Calculated properties

At the r²SCAN level, the (3 1 2̄) surface of monoclinic iron germanide shows a surface energy σ of 1.32 J/m².
According to MACE-MPA-0 (machine-learned potential), the (0 0 1) surface of monoclinic ZrTi₃Nb₃ (P2₁/m) (14.6 Å film) has a surface energy σ of 1.93 J/m².
According to r²SCAN, the (0001) surface of AlB2-type MgB2 (P6/mmm) has a surface energy σ of 2.09 J/m².
At the r²SCAN+rVV10 level, the (2 0 1̄) surface of monoclinic K₂Pb₂Te₃ (C2/c) (remark: perhaps lowered by a distortion) shows a surface energy σ of 0.26 J/m².
According to r²SCAN, the (112̄6) surface of rhombohedral Pb₂SeS (R3̄m) has a surface energy σ of 0.32 J/m².
At the r²SCAN level, the (1 0 0) surface of cubic Ba₂ZnTeO₆ (Fm3̄m) (terminated by half a plane of Ba over O) shows a surface energy σ of 1.19 J/m².
According to r²SCAN, the (1 0 0) surface of orthorhombic La₄N₂S₃ (Pnnm) (terminated by half a plane of S over N) has a surface energy σ of 0.73 J/m².
At the PET-OMAD-S (machine-learned potential) level, the (001) surface of PdBiTe (P213) (10.0 Å film) shows a surface energy σ of 0.48 J/m².
At the r²SCAN level, the (101̄1) surface of rhombohedral SrZrN₂ (R3̄m) (terminated by half a plane of Sr over N) shows a surface energy σ of 1.26 J/m².
According to r²SCAN, the (1 0 0) surface of cubic AuGa₂ (Fm3̄m) (terminated by half a plane of Au over 2 Ga) has a surface energy σ of 0.86 J/m².
According to r²SCAN, the (1 0 0) surface of A15 Mo₃Pt (Pm3̄n) has a surface energy σ of 2.89 J/m².
At the r²SCAN level, the (101̄2) surface of hexagonal manganese monogermanide (MnGe) (P6₃/mmc) shows a surface energy σ of 1.26 J/m².
At the r²SCAN level, the (1 0 1) surface of monoclinic Hf₃Sn₂O₈ (P2₁/c) (remark: perhaps lowered by a distortion) shows a surface energy σ of 1.18 J/m².
According to r²SCAN, the (1 0 0) surface of monoclinic RhAgTe₄ (P2/m) (5.1 Å film) has a surface energy σ of 0.36 J/m².
At the r²SCAN level, the (1 0 2̄) surface of monoclinic Mg₅Si₂O₈F₂ (P2₁/c) (terminated by Mg over F and O) shows a surface energy σ of 1.29 J/m².
At the r²SCAN level, the (1 1 0) surface of tetragonal AgCu₂SbSe₄ (I4̄) shows a surface energy σ of 0.29 J/m².
At the r²SCAN+rVV10 level, the (101̄1) surface of hexagonal BaPtBi (P6̄m2) shows a surface energy σ of 0.71 J/m².
According to r²SCAN, the (0 1 2) surface of calcium metagermanate perovskite (Pnma) has a surface energy σ of 1.15 J/m².
At the TM level, the (0 1 0) surface of orthorhombic SrPtIn (Pnma) (6.8 Å film) (remark: doubtful: it includes the strain energy of another functional's geometry) shows a surface energy σ of 0.99 J/m².
According to r²SCAN, the (11-20) surface of Hf3IrCu2 (P-3m1) has a surface energy σ of 1.86 J/m².
At the r²SCAN level, the (1 1 0) surface of orthorhombic TeSeO₄ (Ima2) shows a surface energy σ of 0.33 J/m².
According to r²SCAN, the (1 1 1̄) surface of monoclinic MgZn₃O₄ (Cm) has a surface energy σ of 1.21 J/m².
According to r²SCAN, the (001) surface of celestine (SrSO4) (Pnma) (3.4 Å film) has a surface energy σ of 0.50 J/m².
At the r²SCAN+D3(BJ)+SOC level, the (110) surface of Ti2GeSi3 (Pmm2) (6.7 Å film) shows a surface energy σ of 1.78 J/m².